First-principles data

Tl3VSe4 (I-43m) | PET-MAD-S 1.6 (machine-learned potential) | unit cell volume (Z = 2) 481.5 Å³